When hexagonal sodium antimonide (under an applied pressure of 2 GPa) is calculated with HSE06 hybrid DFT, the relative volume change is -7.537 %.

We ran r2SCAN meta-GGA on infinite-layer SrCuO2 (under an applied pressure of 8 GPa) and found that its relative volume change is -5.807 %.

We ran r2SCAN meta-GGA on LaYV2O8 in I-4m2 (at 3 GPa) and found that its relative volume change is -2.265 %.

We ran r2SCAN meta-GGA on Y4Zn3Ga in R-3m (under an applied pressure of 3 GPa) and found that its relative volume change is -4.034 %.

When AlSb (aluminum antimonide) in R-3m (under an applied pressure of 2 GPa) is calculated with r2SCAN meta-GGA, the relative volume change is -3.135 %.

When mitrofanovite Pt3Te4 in R-3m (at 1 GPa) is calculated with r2SCAN meta-GGA, the relative volume change is -2.191 %.

When Sn3GeO8 in P-4m2 (under an applied pressure of 5 GPa) is calculated with r2SCAN meta-GGA, the relative volume change is -2.732 %.

We ran r2SCAN+D3(BJ) on Hf3SSeTe4 in P3m1 (under an applied pressure of 4 GPa) and found that its relative volume change is -9.794 %.